{"compound": "orthorhombic Pd3Cs2Te4", "space_group": "Fmmm", "method": "r2SCAN+rVV10", "unit cell volume [Å³]": 1178, "number of atoms in the cell": 36}
{"compound": "monoclinic InIrCa4", "space_group": "C2/c", "method": "DFT-r2SCAN", "unit cell volume [Å³]": 707.8, "number of atoms in the cell": 24, "volume per atom [Å³]": 29.49}
{"compound": "monoclinic Ni2Pt2PdMn", "space_group": "P2/m", "method": "DFT-PBEsol", "unit cell volume [Å³]": 78.58, "number of formula units Z": 1}
{"compound": "orthorhombic Ga2AlZnBa", "space_group": "Imm2", "method": "DFT-PBEsol", "volume of the conventional unit cell (Z = 2) [Å³]": 214.6}